When monoclinic Na3La2ScSe6 in C2/m is calculated with r2SCAN+rVV10 shifted to the HSE06 gap, the refractive index at 589 nm (perpendicular to the ab plane) is 2.45, the refractive index at 589 nm (along b) is 2.64 and the refractive index at 589 nm (along a) is 2.64.